Computed values

| Compound | Space group | Functional | Result |
|---|---|---|---|
| LaBi3Se4 | Pm-3m | LDA | unit cell volume (Z = 1) 222.6 Å³ |
| palladium silver boride (Pd<sub>6</sub>Ag<sub>2</sub>B) | Fm-3m | MACE-MPA-0 (machine-learned potential) | unit cell volume 545.9 Å³; number of atoms in the cell 36 |
| NaCrO2 | C2/m | GGA-PBEsol | unit cell volume (8 atoms) 79.96 Å³ |
| zinc-blende beryllium polonide | F-43m | HSE | volume of the unit cell 199.6 Å³; number of formula units Z 4 |
| alpha-CO | P213 | BEEF-vdW | cell volume V 181.2 Å³; number of atoms in the cell 8; volume per atom 22.66 Å³ |
| GaAl<sub>5</sub>PAs<sub>5</sub> | Cm | GGA-PBEsol | unit cell volume 538.9 Å³; number of atoms in the cell 24; volume per atom 22.45 Å³ |
| BeZnCuGaSe<sub>4</sub> | I-4 | GGA-PBEsol | volume of the conventional unit cell 328.9 Å³; number of atoms in the cell 16 |
| thallium monosulfide (TlS) | Pnma | r²SCAN+rVV10 | unit-cell volume (16 atoms) 459.2 Å³; volume per atom 28.70 Å³ |
| nickel(III) fluoride (NiF<sub>3</sub>) | R-3 | r²SCAN | unit-cell volume (hexagonal axes) 255.1 Å³; number of formula units Z 6 |
| Y2SnSe | I41/amd | r²SCAN | volume of the conventional unit cell 437.4 Å³; number of atoms in the cell 16 |
| TaMo<sub>3</sub>Ge<sub>4</sub>Si<sub>4</sub> | I4mm | MACE-MPA-0 (machine-learned potential) | volume of the unit cell 350.0 Å³; number of formula units Z 2 |
| ScInAlGaO6 | R3 | LAK | unit cell volume (hexagonal axes, Z = 3) 320.5 Å³; volume per atom 10.68 Å³ |
| magnesium zinc selenide (MgZn<sub>5</sub>Se<sub>6</sub>) | P3m1 | GGA-PBEsol | cell volume (12 atoms) 276.0 Å³ |
| matlockite-type BaFI | - | r²SCAN | unit cell volume (6 atoms) 176.2 Å³ |
| barium cadmium selenide (Ba<sub>2</sub>CdSe<sub>3</sub>) | Pnma | r²SCAN+rVV10 | cell volume V (Z = 4) 745.0 Å³ |
| calcium mercury antimonide (CaHgSb) | P-62m | MACE-MPA-0 (machine-learned potential) | unit-cell volume (9 atoms) 259.6 Å³; volume per atom 28.84 Å³ |
| LiUSbO<sub>6</sub> | R3 | r²SCAN | volume of the unit cell (hexagonal axes, Z = 3) 342.9 Å³ |
| rhodium nickel arsenide (RhNiAs) | P4/nmm | LAK | cell volume V 81.99 Å³; number of atoms in the cell 6 |
| Li<sub>2</sub>NiGeO<sub>4</sub> | Imma | r²SCAN | unit-cell volume 274.9 Å³; number of formula units Z 4 |
| barium nickel arsenide (Ba<sub>2</sub>NiAs<sub>2</sub>) | I4/mmm | PET-OMat-S (machine-learned potential) | volume of the conventional unit cell (10 atoms) 340.0 Å³; volume per atom 34.00 Å³ |
| Rb-Au-Tl compound Rb<sub>4</sub>Au<sub>7</sub>Tl<sub>2</sub> | R-3m | r²SCAN | cell volume V (hexagonal axes, 39 atoms) 1234 Å³; volume per atom 31.64 Å³ |
| Rb2AgInBr6 | Fm-3m | TPSS | unit-cell volume 1368 Å³; number of formula units Z 4; volume per atom 34.21 Å³ |
| Sc<sub>2</sub>CoSiGe | C2/m | MACE-MPA-0 (machine-learned potential) | unit cell volume (20 atoms) 329.1 Å³ |
| CsK4AuAs2 | P63/mmc | r²SCAN+rVV10 | volume of the unit cell 561.0 Å³; number of atoms in the cell 16; volume per atom 35.06 Å³ |